First-principles data

- SrPtN in No. 131: r2SCAN+rVV10 volume 18.5 Å³ per atom
- In₄PAsSb₂ in No. 156, biaxially strained by -2.25% in the (0001) plane, cell otherwise fixed: PBEsol energy relative to the unstrained cell 13.72 meV/atom, mean in-plane stress, positive in tension -3.027 GPa
- CsRbNiO₃ in No. 40: r2SCAN density 4.31 g/cm³, cohesive energy 3.64 eV/atom
- Ba2AuSb in Fm-3m: HSE06 calculated least direct gap 1.36 eV, density 6.95 g/cm³, energy above competing phases 12 meV/atom
- NiAs-type palladium monotelluride: optB88-vdW density of states within about 0.2 eV of the Fermi level 0.534 states/eV per atom, mean Fermi velocity 5.489 10⁵ m/s
- Cs₂ZnOs(CN)₆ in No. 225: r2SCAN+rVV10 volume 18.5 Å³ per atom
- Na₂Cd₂SnAs in No. 99: r2SCAN resistivity at 300 K of a square wire 8 nm wide in r2SCAN 25.0 μΩ cm
- MnRuAs in No. 189: r2SCAN+rVV10 formation energy -0.40 eV per atom
- TiMoN in No. 160: MACE-MPA-0 (machine-learned potential) elastic constant C11 320.0 GPa, elastic constant C12 140.7 GPa, elastic constant C13 151.0 GPa, elastic constant C33 381.2 GPa, elastic constant C44 -21.72 GPa
- Ta₂WCN₂ in No. 156: r2SCAN elastic constant C33 882.4 GPa, elastic constant C44 259.4 GPa, Poisson's ratio (Hill average) 0.215, longitudinal speed of sound in a polycrystal 6.863 km/s, transverse speed of sound in a polycrystal 4.135 km/s, elastic Debye temperature 618.0 K
- VNb2N3 in P-3m1: PBE density of states within about 0.4 eV of the Fermi level 0.663 states/eV per atom
- NbMoO5(OH) in Pc: r2SCAN static dielectric constant 28.4
- TiPd₃Zn₂H in No. 65: r2SCAN largest atomic moment 0.56 μB, magnetisation 0.00 T, size of the spin polarisation at Fermi level 0.0 %, lead of parallel spins over the best other order -10 meV per magnetic atom
- GeSi₃O₈ in No. 12, Ag_{Si} (site 2 of 2), 1 of 9 replaced: PBE lattice constant a 8.770 Å, lattice constant b 5.575 Å, lattice constant c 4.362 Å, mean distance from the doped site to its 6 nearest neighbours 2.018 Å, change in volume per atom 4.230 %
- Ni₃AuAs₈ in No. 148: r2SCAN volume 16.8 Å³ per atom
- ScPd₂Al in No. 225, lattice parameters set to ScAg₂Al values: PBEsol density of states within about 0.2 eV of the Fermi level 0.515 states/eV per atom, mean Fermi velocity 6.131 10⁵ m/s
- RbYBeS₃ in No. 63: r2SCAN+rVV10 volume 24.2 Å³ per atom
- AcCuSn in P63/mmc: r2SCAN density 8.27 g/cm³, energy above competing phases 14 meV/atom, cohesive energy 4.18 eV/atom, states at Fermi level 0.39 per eV per atom
- LaScSi₂H₂ in No. 38: r2SCAN phonon-limited resistivity at 300 K along the best direction in r2SCAN 18.76 μΩ cm, ratio of the highest to the lowest resistivity by direction in r2SCAN 2.12, phonon-limited resistivity at 77 K by Ziman's formula in r2SCAN 3.12 μΩ cm, rise of the phonon-limited resistivity with temperature at 300 K 0.43 % per K, Drude lifetime of the electrons at 300 K in r2SCAN 19.7 fs, plasma energy in r2SCAN 3.03 eV
- ruthenium monoaluminide in No. 166: PET-OMAD-S (machine-learned potential) longitudinal speed of sound in a polycrystal 6.453 km/s, transverse speed of sound in a polycrystal 3.499 km/s, elastic Debye temperature 492.4 K
- CdGa2HfN4 in R3m: r2SCAN+rVV10 magnetic moment 0.00 μB per atom
- CuAlNF in No. 156: r2SCAN calculated band gap 1.05 eV
- Os in P63/mmc: r2SCAN phonon-limited resistivity at 300 K 7.3 μΩ cm; vs measured: resistivity = 9.5 μΩ cm (hexagonal close packed, 293 K)
- Hg₃In in No. 221: linear response in PBEsol electron-phonon coupling λ 0.97